Task: estimate the r2SCAN meta-GGA result for the barium titanium tantalum oxide Ba2TiTaO6 (P4/mmm) (constrained to the Ba2ZrTaO6 lattice).
Answer: density of states within about 0.2 eV of the Fermi level 0.287 states/eV per atom

Task: estimate the HSE06 hybrid DFT result for the (001) surface plane of Mn-Ga compound Mn5Ga6 (Immm) (11.8 Å slab).
Answer: density of states within about 0.2 eV of the Fermi level 0.344 states/eV per atom, spin polarisation near the Fermi level -27.17 % and largest spin moment on one atom 4.252 μB

Q: What does OFR2 give for the Zr-Ir compound ZrIr7 (Fm-3m)?
A: The density of states within about 0.2 eV of the Fermi level is 0.734 states/eV per atom.

Task: estimate the WC result for a two-dimensional structure of Ti-Bi compound TiBi (P4/nmm) (N = 3 layers).
Answer: density of states within about 0.2 eV of the Fermi level 0.809 states/eV per atom

Q: What does HISS give for the V-Mo-Cr compound V2MoCr (Fm-3m) (ε_[110] = +1.5%, uniaxial)?
A: The density of states within about 0.2 eV of the Fermi level is 0.633 states/eV per atom, the mean Fermi velocity is 6.402 10⁵ m/s, the energy relative to the unstrained cell is 11.70 meV/atom and the uniaxial stress, positive in tension is -6.123 GPa.

Q: What does DFT-LDA give for SnSbO4 (I-4m2) (constrained to the SnBiO4 lattice)?
A: The density of states within about 0.2 eV of the Fermi level is 0.220 states/eV per atom.

Q: What does r2SCAN meta-GGA give for MgPdLa2Sb2O2 (P-4m2)?
A: The density of states within about 0.2 eV of the Fermi level is 0.299 states/eV per atom.

Q: What does r2SCAN meta-GGA give for CsPo (Fm-3m)?
A: The density of states within about 0.2 eV of the Fermi level is 3.765 states/eV per atom, the mean Fermi velocity is 1.312 10⁵ m/s and the energy relative to the Pbam structure is 513.7 meV/atom.

Task: estimate the r2SCAN+rVV10 result for Al4N2PSb (R3m).
Answer: density of states within about 0.2 eV of the Fermi level 0.172 states/eV per atom

Task: estimate the HSE06 hybrid DFT result for the lutetium tantalum germanide LuTaGe4 (Amm2).
Answer: density of states within about 0.2 eV of the Fermi level 0.207 states/eV per atom

Q: What does r2SCAN meta-GGA give for WPBi (I4/mmm)?
A: The density of states within about 0.2 eV of the Fermi level is 0.481 states/eV per atom.

Task: estimate the HSE06 hybrid DFT result for Zr4C3P (R-3m).
Answer: density of states within about 0.2 eV of the Fermi level 0.127 states/eV per atom

Q: What does PBEsol+SOC give for NbSi2O6 (P-31m) (ε_[0001] = +1.5%, uniaxial)?
A: The density of states within about 0.2 eV of the Fermi level is 0.603 states/eV per atom.

Task: estimate the r2SCAN-L result for Sc3S (Cmcm) (+3% uniaxial strain along [010], other dimensions held).
Answer: density of states within about 0.2 eV of the Fermi level 0.921 states/eV per atom

Q: What does HSE06 hybrid DFT give for ordered InAl0.5Ga0.5NSb (Pm)?
A: The density of states within about 0.2 eV of the Fermi level is 0.132 states/eV per atom.

Q: What does GW (G0W0@PBEsol) give for the Li-Zn compound Li3Zn (Fm-3m)?
A: The density of states within about 0.2 eV of the Fermi level is 0.460 states/eV per atom and the mean Fermi velocity is 7.177 10⁵ m/s.

Task: estimate the BLYP result for VOs (Pm-3m).
Answer: density of states within about 0.2 eV of the Fermi level 1.534 states/eV per atom and mean Fermi velocity 3.431 10⁵ m/s

Q: What does DFT (PBEsol) give for the tantalum niobium germanide Ta2Nb3Ge (R-3m)?
A: The density of states within about 0.2 eV of the Fermi level is 0.846 states/eV per atom, the shear modulus (Hill average) is 60.69 GPa, the Young's modulus (Hill average) is 164.3 GPa, the elastic constant C11 is 248.5 GPa, the elastic constant C12 is 153.0 GPa and the elastic constant C13 is 138.4 GPa.

Task: estimate the rVV10 result for WSeTe (C2/m) (-3% (100) biaxial strain, out-of-plane dimension fixed).
Answer: density of states within about 0.2 eV of the Fermi level 0.272 states/eV per atom, energy relative to the unstrained cell 28.43 meV/atom and mean in-plane stress, positive in tension -6.478 GPa

Q: What does revTPSS give for the Sc-Pd-Ga-Al compound ScPdGaAl4 (P4/mmm)?
A: The density of states within about 0.2 eV of the Fermi level is 0.304 states/eV per atom.

Q: What does DFT (PBEsol) give for the W-Cu compound WCu5 (Cmmm)?
A: The density of states within about 0.2 eV of the Fermi level is 0.683 states/eV per atom, the shear modulus (Hill average) is 57.29 GPa, the Young's modulus (Hill average) is 156.4 GPa, the Poisson's ratio (Hill average) is 0.365, the longitudinal speed of sound in a polycrystal is 4.859 km/s and the transverse speed of sound in a polycrystal is 2.241 km/s.

Q: What does r2SCAN+rVV10 give for Ni2Ge (P63/mmc) (+1% biaxial strain in the (11-20) plane, other dimensions held)?
A: The density of states within about 0.2 eV of the Fermi level is 0.594 states/eV per atom, the energy relative to the unstrained cell is 3.055 meV/atom and the mean in-plane stress, positive in tension is 4.048 GPa.

Task: estimate the HSE06 hybrid DFT result for the Pd-Cu-Sn compound Pd2CuSn2 (P-3m1).
Answer: density of states within about 0.2 eV of the Fermi level 0.250 states/eV per atom

Q: What does optPBE-vdW give for the Y-Fe-In compound Y2Fe2In (Cmmm)?
A: The density of states within about 0.2 eV of the Fermi level is 0.983 states/eV per atom.